DFT results

Task: estimate the r2SCAN meta-GGA result for InNi12Cr3 in #123.
Answer: cell volume (Z = 1) 181.9 Å³ and volume per atom 11.37 Å³

Q: What does PBE+D3 give for CdI2-type germanium diiodide?
A: The cell volume is 105.3 Å³ and the number of formula units Z is 1.

Q: What does MACE-MPA-0 (machine-learned potential) give for PbCs2O2 in #2?
A: The cell volume is 606.9 Å³, the number of formula units Z is 4 and the volume per atom is 30.35 Å³.

Q: What does DFT (PBE) give for PbMgSSe in #160?
A: The cell volume (hexagonal axes, Z = 3) is 286.2 Å³.

Q: What does DFT-LDA give for CuPt-ordered Ga2AsSb?
A: The cell volume (hexagonal axes, 12 atoms) is 300.2 Å³.

Q: What does rVV10 give for MnCa2O3Br in #129 (remark: not the ground state)?
A: The cell volume is 219.5 Å³, the number of atoms in the cell is 14 and the volume per atom is 15.68 Å³.

Q: What does PBE+D3(BJ) give for Ga3Se2S in Cm?
A: The cell volume is 562.4 Å³ and the number of formula units Z is 4.

Q: What does r2SCAN meta-GGA give for CuSn in #191?
A: The cell volume (6 atoms) is 114.9 Å³.

Q: What does r2SCAN meta-GGA give for Ir2Ba4O9 in #150?
A: The cell volume (Z = 3) is 751.1 Å³.

Task: estimate the BEEF-vdW result for pentatitanium trisilicide in #193.
Answer: cell volume (Z = 2) 246.6 Å³

Task: estimate the r²SCAN+rVV10 result for Li3Lu3Pd4Te14 in P3m1.
Answer: cell volume (24 atoms) 622.6 Å³

Task: estimate the SevenNet-0 (machine-learned potential) result for AgCuAu6Sc4 in #107.
Answer: cell volume 442.2 Å³ and number of atoms in the cell 24

Task: estimate the vdW-DF-cx result for SnCs2ClBr5 in #107.
Answer: cell volume 613.7 Å³ and number of atoms in the cell 18

Q: What does revPBE give for niobium phosphide in #187?
A: The cell volume is 32.50 Å³ and the number of atoms in the cell is 2.

Task: estimate the DFT (PBEsol) result for PdNa2I6 in #139.
Answer: cell volume 620.6 Å³ and number of atoms in the cell 18

Q: What does r2SCAN meta-GGA give for Cd5S4Se in #166?
A: The cell volume (hexagonal axes) is 624.0 Å³ and the number of atoms in the cell is 30.